Task: estimate the RPBE result for KCaF3 in Pm-3m.
Answer: conventional cell volume 92.95 Å³ and number of formula units Z 1

Task: estimate the MACE-MPA-0 (machine-learned potential) result for CrB-type YSi.
Answer: unit-cell volume 173.8 Å³ and number of formula units Z 4

Q: What does r2SCAN+rVV10 give for Sn$_4$SiGe$_5$ in Imm2?
A: The volume of the unit cell is 537.0 Å³, the number of atoms in the cell is 20 and the volume per atom is 26.85 Å³.

Task: estimate the DFT (r2SCAN) result for CeTiGe$_3$ in P6$_3$/mmc.
Answer: volume of the unit cell (10 atoms) 199.5 Å³

Q: What does MACE-MPA-0 (machine-learned potential) give for Sr$_2$HfPbO$_6$ in P4/mmm?
A: The unit cell volume (Z = 1) is 148.9 Å³ and the volume per atom is 14.89 Å³.

Task: estimate the DFT (r2SCAN) result for HfAg$_5$ in P4/mmm.
Answer: conventional cell volume 107.8 Å³, number of atoms in the cell 6 and volume per atom 17.96 Å³

Q: What does DFT (LDA) give for Nb$_2$N in P4$_2$/mnm?
A: The unit-cell volume (6 atoms) is 79.23 Å³.

Q: What does MACE-MPA-0 (machine-learned potential) give for CdInAlO$_4$ in R3m?
A: The unit cell volume (hexagonal axes, Z = 3) is 266.4 Å³ and the volume per atom is 12.69 Å³.